DFT results

[r2SCAN+rVV10] Sn3O5 in Pmn21, no. 31: cell volume V (16 atoms) = 221.9 Å³, volume per atom = 13.87 Å³